First-principles data

## TiSnO4 [Cm]
DFT (r2SCAN) results
remark: signs depend on the cell's orientation
EO coefficient r33: 8.72 pm/V
EO coefficient r42: 5.01 pm/V
EO coefficient r11: -3.33 pm/V
EO coefficient r62: -3.21 pm/V
EO coefficient r13: 3.02 pm/V
EO coefficient r51: 2.90 pm/V

## ZrTiSnO6 [P42nm]
DFT (r2SCAN) results
remark: signs depend on the cell's orientation
EO coefficient r33: -3.13 pm/V
EO coefficient r13: -2.58 pm/V
EO coefficient r51: -2.07 pm/V

## Sr2CdAs2 [Cmc21]
r2SCAN and r2SCAN+rVV10 results
remark: signs depend on the cell's orientation
EO coefficient r33: 1.01 pm/V
EO coefficient r13: 0.37 pm/V
EO coefficient r42: -0.26 pm/V
EO coefficient r23: 0.25 pm/V
EO coefficient r51: -0.15 pm/V

## Mg2InTaO6 [R3]
DFT (r2SCAN) results
remark: signs depend on the cell's orientation
EO coefficient r33: 5.67 pm/V
EO coefficient r51: 1.29 pm/V
EO coefficient r22: -0.96 pm/V
EO coefficient r13: -0.75 pm/V
EO coefficient r11: -0.50 pm/V
EO coefficient r41: -0.09 pm/V

## Cs3(NH3)4F3 [I-43d]
DFT (r2SCAN) results
remark: signs depend on the cell's orientation
EO coefficient r41: -0.53 pm/V

## lithium metasilicate [Cmc21]
DFT (r2SCAN) results
remark: signs depend on the cell's orientation
EO coefficient r33: 2.15 pm/V
EO coefficient r42: -0.51 pm/V
EO coefficient r23: -0.24 pm/V
EO coefficient r51: -0.23 pm/V
EO coefficient r13: -0.03 pm/V